Computed values

hexagonal SnGe (#186) was studied in r2SCAN meta-GGA, where its volume of the conventional unit cell equals 114.9 Å³, its number of formula units Z equals 2 and its volume per atom equals 28.73 Å³.
Within PBE+U, BaCaV2O7 (Immm) is found to have a volume of the conventional unit cell (Z = 4) of 564.5 Å³.
Within r2SCAN meta-GGA, Y3Ga4Ge2 (C2/m) is found to have a volume of the conventional unit cell of 373.7 Å³ and a number of formula units Z of 2.
monoclinic In4GaN5 (#12) was studied in HSE06 hybrid DFT, where its volume of the conventional unit cell equals 237.6 Å³ and its number of formula units Z equals 2.
tetragonal Ta5GeB2 (#140) was studied in r2SCAN meta-GGA, where its volume of the conventional unit cell (32 atoms) equals 453.4 Å³.
Within r2SCAN meta-GGA, rhombohedral TiV2MoS6 (#146) is found to have a volume of the conventional unit cell (hexagonal axes, 30 atoms) of 492.0 Å³.
Within rev-vdW-DF2, triclinic Sn3SiS4Te4 (#1) is found to have a volume of the conventional unit cell of 373.8 Å³ and a number of formula units Z of 1.
FeSi-type RuSi (P213) was studied in MACE-MPA-0 (machine-learned potential), where its volume of the conventional unit cell equals 105.3 Å³, its number of formula units Z equals 4 and its volume per atom equals 13.16 Å³.
tetragonal Sr6MgFe2WO14 (#75) was studied in r²SCAN+U, where its volume of the conventional unit cell (Z = 2) equals 619.2 Å³.
rock-salt VC was studied in RPBE, where its volume of the conventional unit cell equals 72.74 Å³, its number of atoms in the cell equals 8 and its volume per atom equals 9.092 Å³.
Within SevenNet-0 (machine-learned potential), rhombohedral CuSiAsSe (#160) is found to have a volume of the conventional unit cell (hexagonal axes) of 255.3 Å³ and a number of formula units Z of 3.
Within DFT (PBEsol), cubic Laves phase LaAl2 (#227) is found to have a volume of the conventional unit cell (Z = 8) of 523.4 Å³.
Within r2SCAN meta-GGA, tetragonal Na2CaPaF8 (#119) is found to have a volume of the conventional unit cell (24 atoms) of 329.0 Å³.
Within r²SCAN+U, triclinic NiVO3 (#2) is found to have a volume of the conventional unit cell (10 atoms) of 98.20 Å³.
trigonal CoNi4Cu3 (#156) was studied in SevenNet-0 (machine-learned potential), where its volume of the conventional unit cell (Z = 1) equals 89.26 Å³.
Within PET-MAD-S 1.6 (machine-learned potential), orthorhombic Cs2AsPS6 (#44) is found to have a volume of the conventional unit cell of 632.9 Å³ and a number of atoms in the cell of 20.
Within r2SCAN meta-GGA, trigonal Ba2N (#164) is found to have a volume of the conventional unit cell (3 atoms) of 106.5 Å³ and a volume per atom of 35.50 Å³.
Within r2SCAN meta-GGA, NaAu3VTe4 (P-43m) is found to have a volume of the conventional unit cell (9 atoms) of 272.8 Å³.
Within HSE06 hybrid DFT, tetragonal LaAsTe (#129) is found to have a volume of the conventional unit cell (6 atoms) of 169.4 Å³.
monoclinic Te4Sb3AsBr4 (#8) was studied in SCAN+rVV10, where its volume of the conventional unit cell (24 atoms) equals 784.7 Å³.
orthorhombic Co5O8 (#44) was studied in r²SCAN+U, where its volume of the conventional unit cell (Z = 2) equals 257.9 Å³.
LuHfCu4 (P4/mmm) was studied in r2SCAN meta-GGA, where its volume of the conventional unit cell equals 93.18 Å³ and its number of formula units Z equals 1.
Within DFT (PBE), orthorhombic ordered Cs0.5K0.5Cl (#63) is found to have a volume of the conventional unit cell of 601.6 Å³, a number of atoms in the cell of 16 and a volume per atom of 37.60 Å³.
Within r²SCAN+rVV10, orthorhombic Zr3O3N2 (#63) is found to have a volume of the conventional unit cell (32 atoms) of 456.0 Å³.